DFT results

GaAl2P2As [#8] was studied in DFT-PBEsol, where its hole mass (harmonic mean over directions) equals 0.291 m_e, its shear modulus (Hill average) equals 45.46 GPa, its Young's modulus (Hill average) equals 114.9 GPa, its Poisson's ratio (Hill average) equals 0.264 and its Vickers hardness (empirical estimate) equals 6.864 GPa. orthorhombic KNbO3 (uniaxial [100] strain of -1%) was studied in DFT-PBE, where its static permittivity equals 42.6. As measured, unstrained KNbO3 (Amm2) has a static permittivity of 700 (293 K, approximate value). Within r2SCAN, for the best-conducting or the mean polarisation, LiMgSn4 [#140] is found to have an energy of the lowest plasmon for the best-conducting or the mean polarisation of 14.12 eV. Fe3Ga3O6(BO3)2 [#11] was studied in DFT (r2SCAN), where its largest atomic moment equals 3.64 μB, its magnetisation equals 0.00 T and its lead of parallel spins over the best other order equals -328 meV per magnetic atom. FeCo2B3 [Pnma] was studied in DFT (r2SCAN), where its energy of formation equals -0.24 eV per atom. Within VASP (PBEsol with hybrid band edges), BP doped with beryllium (10^19.05 cm⁻³) and oxygen (10^16 cm⁻³) at a growth temperature of 1100 °C and an anion share of 1 is found to have a log10 of the holes per cm³ of 18.82, a log10 of the compensating charge per cm³ of 17.06 and a supersaturation of 1.43 eV. Within DFT (r2SCAN), Zr2Co17 [#166] is found to have a density of 8.59 g/cm³, a cohesive energy of 4.90 eV/atom and a states at Fermi level of 0.76 per eV per atom. Within r2SCAN+rVV10, LiBe2(BO3)F2 [#155] is found to have a lowest optical vibration at Γ of -80 cm⁻¹ and a highest vibration at Γ, with the longitudinal shift of 1411 cm⁻¹. CsNaS [P4/nmm] was studied in r2SCAN+rVV10, where its density equals 3.53 g/cm³, its energy above competing phases equals -48 meV/atom and its cohesive energy equals 2.99 eV/atom. Within r2SCAN+rVV10, AgIn2Te3I [Cm] is found to have an energy of formation of -0.36 eV per atom. dolomite-type MgCdC2O6 [R-3] was studied in DFT (r2SCAN) (remark: doubtful: it includes the strain energy of another functional's geometry), where its energy of mixing from CdCO3 and MgCO3 in the R-3c structure equals -8.035 meV/atom. Within r2SCAN+rVV10, Hg4MnS5 [R3m] is found to have an energy of formation of -0.37 eV per atom. Nb7Bi [#200] was studied in DFT (r2SCAN), where its density equals 9.46 g/cm³, its energy above competing phases equals -3 meV/atom, its cohesive energy equals 5.94 eV/atom and its states at Fermi level equals 0.50 per eV per atom. Within r2SCAN+U, Na5Ni3F18 [#5] is found to have an energy of formation of -2.12 eV per atom. CoRhO4 [#10] was studied in DFT (r2SCAN), where its energy of formation equals -1.02 eV per atom. Within DFT (r2SCAN), LiNiH2 [#123] is found to have a density of 3.95 g/cm³, an energy above competing phases of 59 meV/atom, a cohesive energy of 2.97 eV/atom and a states at Fermi level of 0.17 per eV per atom. Within r2SCAN+rVV10, BiSnTe [#164] is found to have an energy of formation of -0.16 eV per atom. Within DFT (r2SCAN), AgTaS3 [#63] is found to have a lowest frequency by r2SCAN among the optical phonons at the zone's centre and the waves that double the cell of 22 cm⁻¹. Mg2BeBr6 [#162] was studied in DFT (r2SCAN), where its electronic permittivity equals 3.43. Ca4Zr3TiO12 [#2] was studied in hybrid DFT (HSE06), where its energy of formation equals -3.37 eV per atom. Within DFT (r2SCAN), ZrIn3 [I4/mmm] is found to have a density of 8.07 g/cm³, an energy above competing phases of -13 meV/atom and a states at Fermi level of 0.33 per eV per atom. Within PBEsol+DMFT at 600 K with a fixed double counting, paramagnetic, MnCu [Pnma] (double counting: fixed, kelvin: 600) is found to have a paramagnet's gap by DMFT of 0.0 eV, a paramagnet's largest lasting local moment along one axis by DMFT of 3.5 μB and a largest instantaneous local moment along one axis by DMFT of 3.64 μB. Within PET-OMAD-S (machine-learned potential), LiBaBi [#194] is found to have a shear modulus (Hill average) of 20.56 GPa, a Young's modulus (Hill average) of 49.18 GPa, an elastic constant C11 of 59.03 GPa, an elastic constant C12 of 11.00 GPa, an elastic constant C13 of 17.30 GPa and an elastic constant C33 of 36.76 GPa. α-MgPd3 was studied in DFT (r2SCAN), where its energy of formation equals -0.47 eV per atom.